With r²SCAN+U, we obtain for triclinic Ni9CuO10 in P-1 (at 300 K) a frequency below which heat is carried in 100 nm grains (50%) of 120 cm-1 and a frequency below which heat is carried in 100 nm grains (90%) of 248 cm-1.

With DFT (r2SCAN), we obtain for orthorhombic GaHoO3 in Pnma (at 300 K) a frequency below which heat is carried in 100 nm grains (50%) of 80 cm-1 and a frequency below which heat is carried in 100 nm grains (90%) of 294 cm-1.

With r²SCAN+rVV10, we obtain for orthorhombic ThMnTe3 in Cmcm (at 300 K) a frequency below which heat is carried in 100 nm grains (50%) of 45 cm-1 and a frequency below which heat is carried in 100 nm grains (90%) of 110 cm-1.

With DFT (r2SCAN), we obtain for trigonal SnMg2F6 in P-31m (at 300 K) a frequency below which heat is carried in 100 nm grains (50%) of 87 cm-1 and a frequency below which heat is carried in 100 nm grains (90%) of 297 cm-1.